WGeC2 (space group #115); r2SCAN; density 9.098 g cm⁻³; mean nearest-neighbor separation 2.026 angstrom; unit-cell parameter a 3.255 angstrom; unit-cell parameter c 4.831 angstrom; mean distance d_avg of the 4 nearest atoms from the Ge site 2.028 angstrom
Sr2FeTiO6 (space group R-3m); r2SCAN; density 5.33 g cm⁻³; decomposition energy (negative if stable) 29 meV per atom; cohesive energy of the solid 5.84 eV atom⁻¹
CsHgAs (space group #129); r²SCAN+rVV10; density 7.17 g cm⁻³; cohesive energy of the solid 1.90 eV atom⁻¹; electronic density of states at the Fermi level N(E_F) 0.169 per eV per atom
Mn3AsBr3 (space group Pm-3m); r²SCAN+U; density 4.81 g cm⁻³
KCaBi2O6 (space group #26); r2SCAN; density 6.79 g cm⁻³; cohesive energy of the solid 4.09 eV atom⁻¹; electronic density of states at the Fermi level N(E_F) 0.112 per eV per atom
LiCr2O4 (space group Pmc21); r²SCAN+U; density 4.36 g cm⁻³
Au2AlCrO4 (space group #164); r²SCAN+U; density 9.64 g cm⁻³; decomposition energy (negative if stable) 16 meV per atom
TiSiSe4 (space group #63); r²SCAN+rVV10; density 4.76 g cm⁻³; decomposition energy (negative if stable) 173 meV per atom; cohesive energy of the solid 4.15 eV atom⁻¹; electronic density of states at the Fermi level N(E_F) 0.22 per eV per atom